With r2SCAN, we obtain for KZrNO$_{5}$ (C2/c, no. 15) a cell volume of 397.4 Å³ and a number of formula units Z of 4. With r2SCAN, we obtain for Sc$_{2}$ZrS (C2/m, no. 12) a cell volume of 171.8 Å³ and a number of formula units Z of 2.